Ag$_{4}$TeSe$_{5}$ (space group I4/m); r²SCAN; transport spin polarization (negative if minority spins dominate) 0.00 %; minimum plasma frequency over all directions 3.41 eV; ħω_p (largest principal component) 4.92 eV; ρλ 17.6 10⁻¹⁶ Ω m²; resistivity times electron mean free path along the axis where the product is smallest 12.0 10⁻¹⁶ Ω m²; resistivity scaling figure of merit ρ$_{0}$ × λ (worst axis) 23.1 10⁻¹⁶ Ω m²
Mg-Ag-In compound Mg$_{2}$Ag$_{3}$In (space group P$\bar{3}$m1); r²SCAN; transport spin polarization (negative if minority spins dominate) 0.00 %; minimum plasma frequency over all directions 6.72 eV; ħω_p (largest principal component) 7.35 eV; ρλ 12.5 10⁻¹⁶ Ω m²; resistivity times electron mean free path along the axis where the product is smallest 11.8 10⁻¹⁶ Ω m²; resistivity scaling figure of merit ρ$_{0}$ × λ (worst axis) 14.3 10⁻¹⁶ Ω m²